Calculated properties

r2SCAN meta-GGA run on W6Re2PtC7 (space group P-3m1) finished: cell volume = 350.4 Å³, number of formula units Z = 2
GAM run on monoclinic Hg3AsCl3 (space group No. 6) finished: cell volume (Z = 1) = 229.9 Å³
DFT-LDA run on rhombohedral ordered In0.5Ga2.5P2 (space group No. 160) finished: cell volume (hexagonal axes, 30 atoms) = 623.0 Å³
r2SCAN meta-GGA run on rhombohedral MgCsBr3 (space group No. 166) finished: cell volume (hexagonal axes) = 1463 Å³, number of formula units Z = 9, volume per atom = 32.51 Å³
HSE06+D3(BJ) run on SnF4 (space group C2/c) finished: cell volume = 221.1 Å³, number of atoms in the cell = 20
vdW-DF2 run on cubic Ir3Cr (space group No. 221) finished: cell volume (Z = 1) = 60.20 Å³, volume per atom = 15.05 Å³
r2SCAN meta-GGA run on Cs2PdF5 (space group P4/mmm) finished: cell volume (8 atoms) = 176.4 Å³, volume per atom = 22.05 Å³
rSCAN run on T2-Al2MgC2 finished: cell volume = 56.46 Å³, number of atoms in the cell = 5, volume per atom = 11.29 Å³
r2SCAN meta-GGA run on monoclinic HfInCuS3 (space group No. 11) finished: cell volume = 263.8 Å³, number of formula units Z = 2, volume per atom = 21.98 Å³
MACE-MPA-0 (machine-learned potential) run on La2AgP2O (space group C2/m) finished: cell volume = 507.8 Å³, number of atoms in the cell = 24
r2SCAN+rVV10 run on orthorhombic SnPbCa2Po3Te (space group No. 47) finished: cell volume (Z = 1) = 274.6 Å³
r2SCAN+rVV10 run on Fe2Te (space group P-3m1) finished: cell volume (Z = 2) = 114.1 Å³, volume per atom = 19.02 Å³
r2SCAN+rVV10 run on HfSSe (space group P3m1) finished: cell volume = 71.19 Å³, number of atoms in the cell = 3, volume per atom = 23.73 Å³
r2SCAN meta-GGA run on orthorhombic PtIr4CeSi2 (space group No. 71) finished: cell volume = 255.7 Å³, number of atoms in the cell = 16
r2SCAN meta-GGA run on Y6AlN7 (space group I4/mmm) finished: cell volume = 391.7 Å³, number of atoms in the cell = 28
r2SCAN+D3(BJ) run on trigonal Na2BaS2 (space group No. 164) finished: cell volume (5 atoms) = 133.4 Å³
r2SCAN meta-GGA run on ZnSnSe (space group P3m1) finished: cell volume = 67.41 Å³, number of formula units Z = 1
PET-MAD-S 1.6 (machine-learned potential) run on monoclinic Al2Ga2NP3 (space group No. 6) finished: cell volume (8 atoms) = 143.2 Å³, volume per atom = 17.90 Å³
r2SCAN meta-GGA run on tetragonal AlVCr (space group No. 107) finished: cell volume (6 atoms) = 78.98 Å³, volume per atom = 13.16 Å³
r2SCAN meta-GGA run on orthorhombic In3CuSm2 (space group No. 25) finished: cell volume (6 atoms) = 147.1 Å³
DFT (PBEsol) run on tetragonal ScGe2TaO8 (space group No. 82) finished: cell volume = 238.7 Å³, number of atoms in the cell = 24
r2SCANh run on triclinic Ga18O42As5P (space group No. 1) finished: cell volume = 750.4 Å³, number of atoms in the cell = 66
SevenNet-l3i5+D3(BJ) (machine-learned potential) run on K2NiF4-type ZrBa2O4 finished: cell volume = 241.0 Å³, number of atoms in the cell = 14, volume per atom = 17.22 Å³
r2SCAN meta-GGA run on cubic Be2IrTi (space group No. 225) finished: cell volume (Z = 4) = 181.1 Å³